formula, space group, case, functional, remark, result, expt.
cubic GaP(110)/rhombohedral CaPdF6(01-12), -, -, r²SCAN+rVV10, -, work per unit area to separate the interface into two free surfaces 1.03 J/m²; shortest interfacial contact distance 1.63 Å; potential step due to the interface dipole -0.730 eV, -
HgCd2S3, Cc, -, r²SCAN+rVV10, -, vibrational free energy F_vib at T = 50 K 29 meV per atom; vibrational free energy F_vib at T = 100 K 22 meV per atom; vibrational free energy F_vib at T = 200 K -3 meV per atom; vibrational free energy F_vib at T = 298 K -38 meV per atom; vibrational free energy F_vib at T = 600 K -190 meV per atom; vibrational free energy F_vib at T = 1000 K -451 meV per atom, -
bixbyite Gd2O3, -, at T = 600 K, DFT-r2SCAN, -, "lattice heat conductivity 5.0 W/m-K; isotopically pure κph 5.3 W/m-K; lattice thermal conductivity at a grain size of 100 nm 3.4 W/m-K; lattice thermal diffusivity αL 2.0 mm²/s; CV per unit volume 2.50 MJ/(m³ K); anharmonic linewidth/frequency (heat-capacity-weighted, %) 3.4", -
LuTaO4, I41/a, Ta_Lu center, r²SCAN with HSE06 band edges, further charges may be stable, "PL FWHM (300 K, hole capture, initial charge +1) 0.64 eV", -
L12 FePt3, Pm-3m, -, r²SCAN0, -, Fe spin moment 3.97 Bohr magnetons; Pt spin moment 0.59 Bohr magnetons, "ordered moment = 3.3 μB (Cu3Au type, for Fe, atomically ordered, neutron diffraction)"
KLa2TaO6, C2/m, -, DFT-r2SCAN, -, per-atom electron population of the occupied Ta(5d) states 2.4; occupied Ta 5d band center relative to the valence band maximum -3.06 eV; per-atom electron population of the occupied O(2p) states 4.8; occupied O 2p band center relative to the valence band maximum -1.63 eV, -
Zr2Ni2Rh, P4/mbm, -, DFT-r2SCAN, -, formation energy -0.55 eV atom⁻¹, -
SnTeS4, C2/m, "atomically thin sheet, thickness of 5 layers", r²SCAN+D3(BJ), -, energy of cleavage 0.31 J/m², -
amorphous Fe68Co19Y13, -, -, DFT-r2SCAN, a learned potential made the glass, isochoric specific heat capacity from harmonic phonons at 100 K 0.242 J/g·K; isochoric specific heat capacity from harmonic phonons at 150 K 0.316 J/g·K; isochoric specific heat capacity from harmonic phonons at 200 K 0.352 J/g·K; isochoric specific heat capacity from harmonic phonons at 250 K 0.371 J/g·K; isochoric specific heat capacity from harmonic phonons at 300 K 0.383 J/g·K; isochoric specific heat capacity from harmonic phonons at 400 K 0.394 J/g·K, -
Ba2SrMoO6, I4/m, n-type carriers, HSE06+SOC, -, maximum S²σ/τ at 300 K for abs(S) ≥ 100 μV/K 11 ×10¹⁰ W/(m K² s), -
Sc4SnC2As, P-6m2, -, DFT-r2SCAN, -, magnitude of the As quadrupole coupling constant 144 MHz; highest-frequency As NQR line 72.0 MHz, -
Pt2S3, R-3m, -, HSE06+SOC, -, Seebeck coefficient S of the undoped material at 300 K 5 μV K⁻¹; Seebeck coefficient S of the undoped material at 600 K 10 μV K⁻¹; Seebeck coefficient S of the undoped material at 900 K 15 μV K⁻¹, -
V2Os, P-3m1, -, optB88-vdW, -, N(E) within ~0.2 eV of EF 0.597 states/eV per atom, -
AlSiP3, Pnma, -, r²SCAN+SOC, "The undoped crystal's own electrons and holes change the coefficient by 10 μV/K or more up to 10¹⁸ per cm³ at 600 K and up to 10¹⁹ at 900 K, and the second set's often at heavier doping and lower temperature too. Those values hang on the gap, and on giving electrons and holes the same relaxation time. r2SCAN usually makes a gap too narrow. HSE06 gives these bands a gap of 0.87 eV", intrinsic carrier density at 300 K 7e+14 per cm³; intrinsic carrier density at 600 K 3.1e+17 per cm³; intrinsic carrier density at 900 K 3e+18 per cm³, -
SrNiSn3, I4mm, dilute limit of Rh doping, DFT-r2SCAN, it replaces Ni, heat of solution ΔH_sol at the solubility limit -0.05 eV; ΔV on adding the solute 5.4 Å³ per solute atom, -
K3SbTe4, I-43m, -, r²SCAN+rVV10, -, dNN(Sb–Te) 2.75 Å; dNN(K–Te) 3.46 Å, -